Simulation summary

[r²SCAN+rVV10, under hydrostatic pressure] Se6Br2 (#5): bulk modulus from hydrostatic compression = 12 GPa